DFT results

| Formula | Space group | Method | Result |
|---|---|---|---|
| Mg2RuGa3 | R-3m | r²SCAN | energy above the ground-state hull 14 meV atom⁻¹; cohesive energy per atom 3.36 eV/atom; density of states at the Fermi energy 0.36 per eV per atom; unenhanced Sommerfeld coefficient γ 5.04 mJ/(mol K²); theoretical density 6.06 g/cm³ |
| V6RhSn | #200 | r²SCAN | energy above the ground-state hull 75 meV atom⁻¹; cohesive energy per atom 4.77 eV/atom; density of states at the Fermi energy 0.89 per eV per atom; unenhanced Sommerfeld coefficient γ 16.80 mJ/(mol K²); theoretical density 7.68 g/cm³; formation energy with SOC -0.183 eV/atom |
| Tc2SbO6 | #15 | r²SCAN | energy above the ground-state hull 38 meV atom⁻¹; cohesive energy per atom 5.14 eV/atom; density of states at the Fermi energy 0.12 per eV per atom; unenhanced Sommerfeld coefficient γ 2.43 mJ/(mol K²); theoretical density 6.35 g/cm³; formation energy with SOC -1.569 eV/atom |
| MnPt4 | #87 | r²SCAN | energy above the ground-state hull 68 meV atom⁻¹; cohesive energy per atom 5.54 eV/atom; density of states at the Fermi energy 1.09 per eV per atom; unenhanced Sommerfeld coefficient γ 12.85 mJ/(mol K²); theoretical density 18.35 g/cm³; formation energy with SOC -0.341 eV/atom |